Calculated properties

Co-Pd-Au compound CoPd6Au in P4/mmm | r2SCAN meta-GGA | DOS(EF) (with SOC): 1.00 per eV per atom
In5Bi3 in Cmmm | r2SCAN+rVV10 | DOS(EF) (with SOC): 0.55 per eV per atom
Ti6IrAl in Amm2 | r2SCAN meta-GGA | DOS(EF) (with SOC): 0.51 per eV per atom | cohesive energy including spin-orbit coupling: 5.13 eV atom⁻¹
PtCu2 in C2/m | r2SCAN meta-GGA | DOS(EF) (with SOC): 0.44 per eV per atom | cohesive energy including spin-orbit coupling: 4.45 eV atom⁻¹
Ti2TaAl in Cmcm | r2SCAN meta-GGA | DOS(EF) (with SOC): 0.65 per eV per atom | cohesive energy including spin-orbit coupling: 5.37 eV atom⁻¹
potassium thallium oxide (K3Tl2O4) in C2/c | r2SCAN meta-GGA | DOS(EF) (with SOC): 0.19 per eV per atom
Ta-V-Mo compound TaVMo6 in P4/mmm | r2SCAN meta-GGA | DOS(EF) (with SOC): 0.48 per eV per atom
Sc8SnS4 in I4/m | r2SCAN meta-GGA | DOS(EF) (with SOC): 0.42 per eV per atom